Crystal & Symmetry & System & Theory & Remark & Result \\
\hline
LaMnNi2 & R-3m & - & r2SCAN + SOC & - & Ni orbital magnetic moment (spin quantization axis along a) 0.008 μ_B \\
PdCoTa & C2/m & - & DFT-r2SCAN & - & density of states at the Fermi level 0.31 per eV per atom \\
Rh3Mn5 & Cmmm & - & DFT-r2SCAN & - & ρ × λ (worst axis) 25.5 ×10⁻¹⁶ Ω m²; current spin polarization 18 % \\
YLaAsS & R3m & - & r2SCAN+rVV10 & - & G-modulus 51.2 GPa; elastic modulus 128 GPa; ν 0.25; density 5.57 g/cm3; B 84.1 GPa; A_U 1.1 \\
GaAg5Br8 & I-4m2 & - & r2SCAN+rVV10 & - & ab-plane hole mass 1.6 m0; effective hole mass along the crystallographic c axis 4.4 m0 \\
InCu2N & R-3m & - & DFT-PBEsol & doubtful & c-axis unscreened plasma energy 4.513 eV; ρλ along the c-axis 16.55 10⁻¹⁶ Ω m² \\
Bi2Sr & P2_1/m & - & r2SCAN+rVV10 & - & G-modulus 19.6 GPa; elastic modulus 49.0 GPa; ν 0.25; density 8.28 g/cm3; B 31.8 GPa; A_U 0.43 \\
Re2MgSr4O12 & R-3m & holes & r2SCAN + SOC & - & thermoelectric power at 300 K and a carrier density of 1e+18 cm⁻³ 753 μV K⁻¹; thermoelectric power at 300 K and a carrier density of 1e+19 cm⁻³ 555 μV K⁻¹; thermoelectric power at 300 K and a carrier density of 1e+20 cm⁻³ 360 μV K⁻¹; thermoelectric power at 300 K and a carrier density of 1e+21 cm⁻³ 180 μV K⁻¹ \\